r2SCAN+U gives KSrFeCmO6 (F-43m) an energy above hull of 78 meV/atom, a states at Fermi level of 0.04 per eV per atom, an unenhanced Sommerfeld coefficient of 0.11 ×10⁻⁴ k_B/K per atom, a density of 6.60 g/cm³, a net moment of 9 μB per formula unit and a formation energy with spin-orbit coupling of -2.312 eV/atom.
r2SCAN+rVV10 predicts that a-Si0.78B0.12Al0.1OxNy (N/(N+O) = 0.2) (remark: a learned potential made the glass) has a vibrational entropy at 300 K of 1.55 k_B per atom and a zero-point energy of 108 meV/atom.
r²SCAN gives YTaPt₆ (P4/mmm) an energy above hull of 6 meV/atom, a cohesive energy of 6.69 eV/atom, a states at Fermi level of 0.13 per eV per atom, an unenhanced Sommerfeld coefficient of 2.40 mJ/(mol K²), a density of 18.22 g/cm³ and a formation energy with spin-orbit coupling of -0.892 eV/atom.
r²SCAN gives K₂Al(IO₃)₆ (R3̄) an energy above hull of 18 meV/atom, a cohesive energy of 3.17 eV/atom, a states at Fermi level of 0.28 per eV per atom, an unenhanced Sommerfeld coefficient of 17.8 mJ/(mol K²), a density of 4.73 g/cm³ and a formation energy with spin-orbit coupling of -0.789 eV/atom.
PBEsol+DMFT gives FeAlSn (I4mm) (+2.25% (001) biaxial strain, out-of-plane dimension fixed) an electronic heat capacity coefficient γ of 39.42 mJ/(mol K²).
r²SCAN gives Y₂Pt₆Si (C2/m) an energy above hull of 29 meV/atom, a cohesive energy of 6.37 eV/atom, a states at Fermi level of 0.34 per eV per atom, an unenhanced Sommerfeld coefficient of 7.20 mJ/(mol K²), a density of 14.38 g/cm³ and a formation energy with spin-orbit coupling of -1.107 eV/atom.
r2SCAN, harmonic predicts that LiHoMgWN₄ (Pc) has a ratio of the lowest phonon gap's upper edge to its lower (1 if there is no gap) by r2SCAN of 1.02, a zero-point energy by r2SCAN of 72.9 meV per atom and a vibrational entropy at 298 K by r2SCAN of 149.6 J/(mol K).
r²SCAN predicts that TiNiRhPt (Pmmm) has an energy above hull of 0.0 meV/atom, a cohesive energy of 5.88 eV/atom, a states at Fermi level of 0.36 per eV per atom, an unenhanced Sommerfeld coefficient of 3.40 mJ/(mol K²), a density of 12.41 g/cm³ and a formation energy with spin-orbit coupling of -0.758 eV/atom.
r²SCAN gives Ta₃WMo (P1̄) an energy above hull of 27 meV/atom, a cohesive energy of 7.61 eV/atom, a states at Fermi level of 0.81 per eV per atom, an unenhanced Sommerfeld coefficient of 9.50 mJ/(mol K²), a density of 16.06 g/cm³ and a formation energy with spin-orbit coupling of -0.113 eV/atom.
r²SCAN gives MgIr4Ga3 (P4/mmm) an energy above hull of 0.0 meV/atom, a cohesive energy of 5.37 eV/atom, a states at Fermi level of 0.14 per eV per atom, an unenhanced Sommerfeld coefficient of 2.56 mJ/(mol K²), a density of 14.97 g/cm³ and a formation energy with spin-orbit coupling of -0.500 eV/atom.
PBEsol+DMFT predicts that a two-dimensional crystal of HfZrVS₆ (P312) (1 monolayer) has an electronic heat capacity coefficient γ of 83.880 mJ/(mol K²).
r²SCAN predicts that CaMgAu2 (P4/mmm) has an energy above hull of 29 meV/atom, a cohesive energy of 3.36 eV/atom, a states at Fermi level of 0.41 per eV per atom, an unenhanced Sommerfeld coefficient of 3.88 mJ/(mol K²), a density of 9.27 g/cm³ and a formation energy with spin-orbit coupling of -0.708 eV/atom.
PET-OMat, harmonic, at constant volume, on a structure that the potential relaxed and DFT didn't gives RhBi (P2₁3) a harmonic heat capacity at 298 K by a learned potential of 49.0 J/(mol K).
r²SCAN gives AgZn₄Ga (C2/m) an energy above hull of 72 meV/atom, a cohesive energy of 1.89 eV/atom, a states at Fermi level of 0.26 per eV per atom, an unenhanced Sommerfeld coefficient of 3.72 mJ/(mol K²) and a density of 7.79 g/cm³.
r²SCAN gives TaW4Mo3 (Pmmm) an energy above hull of 28 meV/atom, a cohesive energy of 7.14 eV/atom, a states at Fermi level of 0.39 per eV per atom, an unenhanced Sommerfeld coefficient of 7.36 mJ/(mol K²), a density of 15.61 g/cm³ and a formation energy with spin-orbit coupling of -0.043 eV/atom.
r²SCAN gives SrY₂S₃ (P3̄m1) an energy above hull of 14 meV/atom, a cohesive energy of 5.47 eV/atom, a states at Fermi level of 0.30 per eV per atom, an unenhanced Sommerfeld coefficient of 4.32 mJ/(mol K²) and a density of 4.37 g/cm³.
r²SCAN predicts that niobium titanium phosphate (TiNb(PO4)3) (R3c) has a vibrational entropy (50 K) of 20 J/(mol K), a vibrational entropy (100 K) of 68 J/(mol K), a vibrational entropy (200 K) of 175 J/(mol K), a vibrational entropy (298 K) of 270 J/(mol K), a vibrational entropy (600 K) of 495 J/(mol K) and a vibrational entropy (1000 K) of 690 J/(mol K).
r2SCAN+U gives EuVSi₂O₇ (C2) an energy above hull of 63 meV/atom, a states at Fermi level of 0.25 per eV per atom, an unenhanced Sommerfeld coefficient of 6.6 mJ/(mol K²) and a density of 4.78 g/cm³.
GGA-PBEsol predicts that HfRuAl₂ (F4̄3m) has a lowest optical phonon at the zone centre (negative if imaginary) of 151.3 cm⁻¹, a mean linear thermal expansion coefficient at 300 K of 9.955 10⁻⁶/K, a mean Grüneisen parameter at 300 K of 2.038, a heat capacity at constant pressure at 300 K of 92.08 J/(mol K) and an entropy at 298.15 K of 115.76 J/(mol K).
r²SCAN predicts that non-crystalline Ta₇₆Co₁₃W₁₁ (remark: a learned potential made the glass) has a vibrational entropy at 300 K of 4.74 k_B per atom and a zero-point energy of 24.5 meV/atom.
r²SCAN predicts that AgBiF₄ (P4/mmm) has an isochoric heat capacity (50 K) of 45.0 J/(mol K), an isochoric heat capacity (100 K) of 89.4 J/(mol K), an isochoric heat capacity (200 K) of 127.2 J/(mol K), an isochoric heat capacity (298 K) of 138.6 J/(mol K), an isochoric heat capacity (600 K) of 146.4 J/(mol K) and an isochoric heat capacity (1000 K) of 148.8 J/(mol K).
r2SCAN+U gives Nb9WO25 (P4/n) an energy above hull of 0.0 meV/atom, a states at Fermi level of 0.14 per eV per atom, an unenhanced Sommerfeld coefficient of 11.9 mJ/(mol K²), a density of 4.88 g/cm³ and a states at Fermi level with spin-orbit coupling of 0.14 per eV per atom.
PBEsol+DMFT predicts that CrIr₇ (Fm3̄m) ((111) biaxial strain, ε = -1.5%) has an electronic heat capacity coefficient γ of 25.176 mJ/(mol K²).
r²SCAN gives LaAgCd (P6̄m2) an energy above hull of 0.0 meV/atom, a cohesive energy of 2.98 eV/atom, a states at Fermi level of 0.55 per eV per atom, an unenhanced Sommerfeld coefficient of 3.84 mJ/(mol K²) and a density of 7.79 g/cm³.
r²SCAN gives La₃MnInS₇ (P6₃) an isochoric heat capacity (50 K) of 86 J/(mol K), an isochoric heat capacity (100 K) of 181 J/(mol K), an isochoric heat capacity (200 K) of 257 J/(mol K), an isochoric heat capacity (298 K) of 278 J/(mol K), an isochoric heat capacity (600 K) of 294 J/(mol K) and an isochoric heat capacity (1000 K) of 298 J/(mol K).
PBEsol+DMFT gives V₃Co₆ZnGa₂ (Immm) an electronic heat capacity coefficient γ of 84.97 mJ/(mol K²).
r²SCAN predicts that ordered Ga₀.₄Al₀.₆ (R3̄m) has an energy above hull of 73 meV/atom, a cohesive energy of 3.22 eV/atom, a states at Fermi level of 0.40 per eV per atom, an unenhanced Sommerfeld coefficient of 0.94 mJ/(mol K²) and a density of 4.46 g/cm³.
r²SCAN predicts that Sc3MgC (Pm-3m) has a vibrational entropy (50 K) of 5.5 J/(mol K), a vibrational entropy (100 K) of 29.0 J/(mol K), a vibrational entropy (200 K) of 82.5 J/(mol K), a vibrational entropy (298 K) of 124.0 J/(mol K), a vibrational entropy (600 K) of 205.0 J/(mol K) and a vibrational entropy (1000 K) of 267.5 J/(mol K).
PBEsol+DMFT predicts that In₂CoSn (P6₃/mmc) has an electronic heat capacity coefficient γ of 15.236 mJ/(mol K²).
r²SCAN gives zabuyelite (lithium carbonate) (Li2CO3) an isochoric heat capacity (50 K) of 10.8 J/(mol K), an isochoric heat capacity (100 K) of 33.6 J/(mol K), an isochoric heat capacity (200 K) of 69.0 J/(mol K), an isochoric heat capacity (298 K) of 91.2 J/(mol K), an isochoric heat capacity (600 K) of 124.2 J/(mol K) and an isochoric heat capacity (1000 K) of 138.6 J/(mol K). Experimentally, it has a heat capacity of 96.23 J/(mol K) (298.15 K).
r²SCAN predicts that La2PtSi (Amm2) has an energy above hull of 25 meV/atom, a cohesive energy of 5.57 eV/atom, a states at Fermi level of 0.45 per eV per atom, an unenhanced Sommerfeld coefficient of 4.28 mJ/(mol K²), a density of 8.02 g/cm³ and a formation energy with spin-orbit coupling of -1.012 eV/atom.
r2SCAN+rVV10 gives Rh₄InBi₁₂ (Im3̄) an energy above hull of 15 meV/atom, a cohesive energy of 3.49 eV/atom, a states at Fermi level of 0.34 per eV per atom, an unenhanced Sommerfeld coefficient of 13.8 mJ/(mol K²), a density of 11.04 g/cm³ and a formation energy with spin-orbit coupling of -0.114 eV/atom.